Calculated properties

Task: estimate the r2SCAN+U result for MnSrO3 (#15).
Answer: first-neighbor distance r(Mn–O) 1.89 angstrom and first-neighbor distance r(Sr–O) 2.59 angstrom